DFT results

| compound | space group | case | method | isotropic part of the surface stress tensor (positive for tension) [N/m] |
|---|---|---|---|---|
| cubic GaAuBa(100) slab | P2$_1$3 | terminated by Au over Ba | r2SCAN | -0.3 |
| Sr7Bi3O2 | I4/mmm | (103) surface, ending in half a plane of Bi over Sr | r2SCAN+rVV10 | 0.8 |
| A15 Mo3Pt | Pm-3n | (111) surface, ending in half a plane of Pt over 3 Mo | r2SCAN | 0.1 |
| hexagonal Sn$_3$Zr$_5$P(10$\bar{1}$0) slab | P6$_3$/mcm | terminated by Sn over Zr | r2SCAN | 2.8 |
| tetragonal Au$_2$Ho(101) slab | I4/mmm | terminated by Au over Ho | r2SCAN | 0.3 |
| monoclinic VTi$_5$C$_3$(001) slab | C2/m | terminated by a half layer of C over Ti, Ti$_2$C and V | r2SCAN | 1.1 |
| orthorhombic W$_4$TiB$_6$(010) slab | Cmmm | terminated by B over W, W, B and B | r2SCAN | 4.6 |
| Ta4VMn5 | P4/mmm | (110) surface, ending in Ta4VMn5 over Ta4VMn5 | r2SCAN | 1.9 |
| tetragonal AlTi$_5$Sb$_2$(101) slab | I4/mcm | terminated by Ti over Sb | r2SCAN | 1.5 |
| hexagonal PbCuPr(0001) slab | P6$_3$/mmc | terminated by a half layer of Pr over CuPb | r2SCAN | 0.0 |
| Ag4TeSe5 | I4/m | (001) surface, ending in Ag4TeSe5 over Ag4TeSe5 | r2SCAN | 0.8 |
| Cu2Ru3O8 | C2/m | (100) surface, ending in Cu over 3 O | r2SCAN | -1.3 |
| orthorhombic AuPt$_2$IrBa$_8$(010) slab | Cmmm | terminated by Ba over Ba and Ba$_4$IrPt$_2$Au | r2SCAN | 0.4 |
| tetragonal Au$_4$Sc(121) slab | I4/m | terminated by Au4Sc over Au4Sc | r2SCAN | 2.7 |
| beta-NbON(001) slab | - | terminated by N over O | r2SCAN | 2.6 |
| double perovskite IrCoLa$_2$O$_6$(010) slab | - | terminated by a half layer of O over a half layer of O and La | r2SCAN | -0.2 |